Computed values

We ran r²SCAN+U on Ba8Y4CuW3O24 (I4/mmm, #139) and found that its total magnetic moment is 0.00 μB per formula unit.

When ScZrTa2C4 (P2/m) is calculated with DFT-r2SCAN, the total magnetic moment is 0.00 μB per formula unit.

When AgAl3Te5 (P1) is calculated with DFT-HSE06, the total magnetic moment is 0.00 μB per formula unit.

When HfNbN2 (P-3m1, #164) is calculated with DFT-PBEsol, the total magnetic moment is 0.00 μB per formula unit.

When Ba7TiTa16O48 (P-31m, #162) is calculated with r²SCANh (remark: the magnetic order is undecided), the total magnetic moment is 2.00 μB per formula unit.

When potassium tetrafluoronickelate(II) (I4/mmm, #139) is calculated with DFT-r2SCAN (remark: not the ground state), the total magnetic moment is 2.00 μB per formula unit.

When CsTcCl5 (Pmmn, #59) is calculated with r²SCAN+rVV10, the total magnetic moment is 0.00 μB per formula unit.

We ran DFT-PBE on FeZnAsCl (Cm, #8) and found that its total magnetic moment is 0.00 μB per formula unit.

When antiperovskite Fe3PdN is calculated with LAK, the total magnetic moment is 8.95 μB per formula unit.

We ran DFT-r2SCAN on CuV3O9 (P-6c2, #188) (remark: the magnetic order is undecided) and found that its total magnetic moment is 2.00 μB per formula unit.

We ran SCAN0 on FrMnSb (P4/nmm, #129) and found that its total magnetic moment is 0.00 μB per formula unit.

When Ba12PdAu6 (R-3, #148) is calculated with DFT-r2SCAN, the total magnetic moment is 0.00 μB per formula unit.

We ran DFT-HSE06 on Co7Ge3 (C2/m, #12) and found that its total magnetic moment is 10.04 μB per formula unit.

We ran DFT-r2SCAN on Cs4Al3Ti4BO16 (I-42m) and found that its total magnetic moment is 0.00 μB per formula unit.

We ran DFT-r2SCAN on MgCuAs (P-62m, #189) and found that its total magnetic moment is 0.00 μB per formula unit.

When ZnTiMoO6 (R3, #146) is calculated with DFT-r2SCAN, the total magnetic moment is 0.00 μB per formula unit.